Sr2Ir3PdGe4 (space group P-4m2); DFT (r2SCAN); E_above_hull 66 meV per atom; crystal binding energy relative to isolated atoms 5.12 eV atom⁻¹; DOS at the Fermi level 0.62 per eV per atom; bare Sommerfeld coefficient 14.7 mJ/(mol K²); ρ 10.02 g/cm³; formation energy per atom including spin-orbit coupling -0.648 eV atom⁻¹
orthorhombic NiCu (space group #59); DFT (r2SCAN); E_above_hull 49 meV per atom; crystal binding energy relative to isolated atoms 4.22 eV atom⁻¹; DOS at the Fermi level 1.09 per eV per atom; bare Sommerfeld coefficient 5.12 mJ/(mol K²); ρ 9.29 g/cm³